Compound & Symmetry & Case & Method & Remark & Result \\
\hline
CrZr$_{10}$Sb$_4$As & I422 & - & r²SCAN & - & magnitude of the Cr spin magnetic moment with spin-orbit coupling 2.83 Bohr magnetons \\
PbB$_2$GeO$_6$ & R$\bar{3}$ & constrained to the CaB$_2$GeO$_6$ lattice & GGA-PBEsol & without LO-TO splitting & maximum zone-center phonon frequency (no LO-TO splitting) 1303 1/cm \\
Mg3RuO6 & R-3 & - & r²SCAN & - & logarithmic volume derivative of the magnetic moment 0.06; bulk modulus 144 GPa \\
Cs₅F₂O₄Ta & Amm2 & - & r2SCAN+rVV10 & - & principal EFG component V$_{zz}$ at the Ta site -2.03 ×10²¹ V/m²; η$_Q$(Ta) 1; Ta quadrupolar coupling magnitude 156 MHz; max. NQR freq. (Ta) 29.8 MHz; principal EFG component V$_{zz}$ at the F site 0.99 ×10²¹ V/m²; η$_Q$(F) 0.53 \\
NO$_2$ (nitrogen(IV) oxide) & Im$\bar{3}$ & 2 GPa & DD-RSH-CAM & - & theoretical minimum vertical band gap 7.491 eV \\
Cd$_2$As$_3$I & C2/c & - & r2SCAN+rVV10 & - & As–As nearest-neighbor distance 2.42 angstrom; d$_{NN}$(Cd–As) 2.65 angstrom; d$_{NN}$(Cd–I) 3.00 angstrom \\
MoNb$_2$B$_6$ & P6/mmm & - & r²SCAN & - & shear modulus μ 191 GPa; Young's modulus (Y) 470 GPa; transverse contraction ratio 0.23; mass density 7.04 g/cm3; bulk modulus 287 GPa \\
SnNiCuNaO$_4$ & P2/m & - & r²SCAN & - & magnetic moment 0.00 μB per atom \\